Computed values

| Formula | Space group | Theory | Result |
|---|---|---|---|
| W3Mn20C6 | R-3m | r²SCAN | rigidity modulus 100 GPa; Young's modulus 244 GPa |
| Mg2Ag2Au3 | C2/m, #12 | r²SCAN | rigidity modulus 34.5 GPa; Young's modulus 93.0 GPa; Poisson's coefficient ν 0.35; crystallographic density Dx 11.6 g/cm^3; B 102 GPa; universal elastic anisotropy index 1.1 |